IrSnTe4 in P2/m / r2SCAN+D3(BJ) / cell volume (Z = 1) 163.1 Å³
TlScMo2O8 in P-3m1 / r2SCAN+rVV10 / cell volume 211.7 Å³ / number of formula units Z 1